DFT results

Calculations on CuPt-ordered InSb0.5As0.5(11-20) surface (R3m, #160) with r2SCAN+rVV10 yield a surface energy of 0.56 J/m2.
Calculations on InNi2Sn (P4/mmm, #123) with PET-OMat-S (machine-learned potential) yield a Hill-averaged shear modulus GH of 24.52 GPa, a Hill Young's modulus EH of 68.60 GPa, a C11 of 150.5 GPa, a C12 of 87.78 GPa, a C13 of 100.6 GPa and a C33 of 136.6 GPa.
With r2SCAN, we obtain for Na3GaB4O9 (P2_1/m, #11) an energy separation ΔE to the next valence band of 0.06 eV.
With r2SCAN+rVV10, we obtain for Sr2BiGaS5 (Cmc2_1, #36) an average Bader volume of Sr of 18.6 Å³, an average Bader volume of Bi of 21.8 Å³, an average Bader volume of Ga of 12.5 Å³ and an average Bader volume of S of 29.3 Å³.
With r2SCAN, we obtain for SrCa6Rh (C2/c, #15) a plasma frequency of 2.54 eV, a Fermi-surface rms average of vF of 3.79 ×10⁵ m/s, a resistivity–mean free path product (ρλ) of 30.4 ×10⁻¹⁶ Ω m², a lowest Drude plasma frequency of 2.22 eV, a largest principal value of ωp of 2.99 eV and a figure of merit ρλ along the optimal transport axis of 22.8 ×10⁻¹⁶ Ω m².
Calculations on HoAgSe2 (I41md) with r2SCAN yield a Miller's delta of 0.015 pm/V.
Calculations on Ca2Fe3O8 (P-1) with r2SCAN+U yield an atomic volume of 12.1 A^3/atom.
With HSE06 with spin–orbit coupling, we obtain for n-type conduction in ordered Cd0.2Zn0.8S (P3m1, #156) a Seebeck coefficient (1e+18 cm⁻³ doping, 300 K) of -316 μV K⁻¹, a Seebeck coefficient (1e+19 cm⁻³ doping, 300 K) of -135 μV K⁻¹ and a Seebeck coefficient (1e+20 cm⁻³ doping, 300 K) of -22 μV K⁻¹.
With r2SCAN, we obtain for ordered Ba0.25Sr0.75Pd2 (R3m, #160) (remark: metallic, and in good metals electrons carry most of the heat) a B/G of 2.69, a speed of longitudinal sound waves of 3.95 km s⁻¹, a transverse sound velocity of 1.97 km s⁻¹, an average sound speed v_avg of 2.21 km s⁻¹, a ΘD of 240 K and a minimum lattice thermal conductivity κ_min of 0.59 W/(m·K).
With r2SCAN, we obtain for Zr3O3N2 (Cm, #8) (temp. 600 K) a 3rd-order/2nd-order force ratio in percent for thermal displacements with classical statistics of 18, a percentage contribution of four-phonon processes to the scattering of heat-carrying phonons of 11 and a coherence contribution to lattice thermal conductivity in percent of 14.
Calculations on Mg2CrN3 (Cmc2_1, #36) (temp. 600 K) with r2SCAN yield a phonon frequency below which 50% of the heat is carried for a grain size of 100 nm of 134 cm-1 and a phonon frequency below which 90% of the heat is carried for a grain size of 100 nm of 284 cm-1.
Calculations on YMgNi10 (Pmmm, #47) with r2SCAN yield a smallest nickel–nickel separation d_min of 2.36 angstrom, a NN Mg–Ni separation of 2.66 angstrom and a NN Y–Ni separation of 2.79 angstrom.
With r2SCAN with spin–orbit coupling, we obtain for Co3Ni7 (C2/m) a spin part of the magnetisation of 1.18 T.
With r2SCAN, we obtain for Sc6Mg5Sb (Cmmm, #65) an average QTAIM charge of Sc of 0.95 e and an average QTAIM charge of Sb of -2.45 e.
Calculations on CsNbO3 (cesium niobate) (P2_1/c, #14) (temp. 300 K) with r2SCAN yield a lattice thermal conductivity κL of 0.85 W/(m·K), a lattice thermal conductivity κ_pure of isotopically pure material of 0.85 W/(m·K), a lattice thermal conductivity κL for 100 nm grains of 0.79 W/(m·K), a thermal diffusivity due to phonons of 0.49 mm²/s, a volumetric specific heat at constant volume of 1.74 MJ/(m³ K) and an anharmonic phonon line width in % of frequency (heat-capacity-weighted average) of 3.4.
With r2SCAN, we obtain for Ca3Pd5Zn2 (P4/mbm) an unscreened free-carrier plasma energy ħω_p of 4.42 eV, a lowest bare plasma energy over all polarisations of 3.85 eV, a lowest bulk plasmon energy of 8.97 eV, a plasmonic FOM (−Re ε/Im ε) at 633 nm of 0.40, a solar absorptance αs (opaque) of 33 % and a VLT (10 nm film) of 33 %.
With r2SCAN, we obtain for Fe7Co(310) surface (Im-3m, #229) a surface energy of 2.59 J/m2.
With r2SCAN, we obtain for CaCo6Ge6 (Immm, #71) an average QTAIM charge of Ca of 1.29 e, an average QTAIM charge of Co of -0.09 e and an average QTAIM charge of Ge of -0.13 e.
Calculations on EuPd5 (F-43m) with PBEsol yield a heat of formation of -0.36 eV atom⁻¹.
With HSE06, we obtain for Pb2SnS2Te (P-3m1, #164) an a of 4.308 angstrom, a lattice constant c of 10.56 angstrom, a ρ of 7.092 g cm⁻³, an average nearest-neighbor distance of 3.008 angstrom, a minimum first-shell coordination distance d_min of Te of 3.208 angstrom and a longest Te bond length in the first coordination shell of 3.208 angstrom.
With r2SCAN, we obtain for NaBS2 (sodium metathioborate) (R-3c, #167) an E_hull of 3 meV/atom, a cohesive energy Ec of 4.20 eV atom⁻¹ and a ρ of 1.99 g cm⁻³.
With r2SCAN, we obtain for Ca4PdIn (C2/c, #15) a Fermi-level DOS projected onto Ca 3d orbitals (per eV per Ca atom) of 0.48, a Fermi-level DOS projected onto Pd 4d orbitals (per eV per Pd atom) of 0.076, a Fermi-level DOS projected onto In 5s orbitals (per eV per In atom) of 0.024 and a Fermi-level DOS projected onto In 5p orbitals (per eV per In atom) of 0.76.
With r2SCAN, we obtain for Li4U3NpS8 (R-3m, #166) a magnetisation μ0M of 0.44 T.
Calculations on Sc3Cu2 (P4/mmm) with r2SCAN yield a bulk modulus B0 of 82 GPa.